HfGe (Fm-3m); GGA-PBE; total magnetic moment: 0.00 μB/formula unit
FeOCl (Pmmn); r2SCAN+U+rVV10; total magnetic moment: 0.00 μB/formula unit
beta-CdC$_2$O$_4$; r²SCAN; total magnetic moment: 0.00 μB/formula unit
Be5Te4Se (I-4m2); r2SCAN+rVV10; total magnetic moment: 0.00 μB/formula unit
Sc2CoCuSn2 (P3m1); DFT-LDA; total magnetic moment: 0.00 μB/formula unit
Ga$_3$AuNb$_{12}$ (Pmmm); r²SCAN; total magnetic moment: 0.89 μB/formula unit
Mg2Ti2CO3 (R-3m); r²SCAN; total magnetic moment: 0.00 μB/formula unit
CoTi$_4$C$_3$ (P6$_3$/mmc); r²SCAN; total magnetic moment: 0.74 μB/formula unit